DFT results

| Formula | Space group | System | Theory | Remark | Result |
|---|---|---|---|---|---|
| P4/mbm Ta3B2(111) on P-3m1 Co2AlSi2(0001) | - | - | r²SCAN+rVV10 | - | interfacial work of separation 4.12 J m-2; shortest interfacial contact distance 2.05 Å; Φ(Ta₃B₂) − Φ(Co₂AlSi₂) -0.772 eV |
| TiPdGe | P6₃mc, #186 | (101̄0) surface, 10.9-Å-thick slab | PBEsol | - | work function 4.8 eV |
| PrCd (100) [Pm3̄m] with a VN (100) [Fm3̄m] overlayer | - | - | r²SCAN+rVV10 | - | interfacial work of separation 2.14 J m-2; shortest interfacial contact distance 2.45 Å; Φ(VN) − Φ(PrCd) 0.87 eV |
| BaCoN3 | C2/m | at 300 K | r2SCAN | - | lattice thermal conductivity along [001] 1.5 W m-1 K-1 |
| LaFeCo₂ | R3̄m, #166 | - | r2SCAN | - | La 5d PDOS at EF (states/eV/La atom) 0.56; La 4f PDOS at EF (states/eV/La atom) 0.047; Fe 3d PDOS at EF (states/eV/Fe atom) 0.37; Co 3d PDOS at EF (states/eV/Co atom) 0.48 |
| FeMnNi₃ | Cmcm, #63 | - | PBEsol+DMFT | - | long-time d-shell moment in the paramagnet (maximum over sites) 3.315 μ_B; highest instantaneous on-site magnetic moment of the d electrons 3.526 μ_B |
| Y4SnSbSe2 | P2/m | - | r²SCAN+rVV10 | metallic, and in good metals electrons carry most of the heat | Pugh's ratio B/G 1.60; speed of longitudinal sound waves 4.65 km/s; shear sound velocity 2.72 km/s; average elastic wave velocity vm 3.01 km/s; TD 300 K; lower limit of lattice thermal conductivity 0.63 W m-1 K-1 |
| Ti₂Pt₂Cu₂InAl | P4̄m2, #115 | - | HSE06 | - | heat of formation -0.7 eV per atom |
| PdSe₂S₄Cl₂ | P1̄, #2 | - | HSE06 | - | calculated bandgap energy 2.3 eV |
| BaCaSn | P4/nmm, #129 | - | r2SCAN | - | heat of formation -0.8 eV per atom |
| Sc₄AsTe₄ | C2/m, #12 | - | r²SCAN+rVV10 | metallic, and in good metals electrons carry most of the heat | Pugh's ratio B/G 1.41; speed of longitudinal sound waves 4.46 km/s; shear sound velocity 2.69 km/s; average elastic wave velocity vm 2.98 km/s; TD 299 K; lower limit of lattice thermal conductivity 0.62 W m-1 K-1 |
| Bi₂ScAlO₆ | P2₁/c, #14 | - | r2SCAN | - | m* of holes at 7° from the normal to (001) 0.85 mₑ; mh* (∥ b) 1.7 mₑ; hole mass 7° off the a-axis 2.1 mₑ |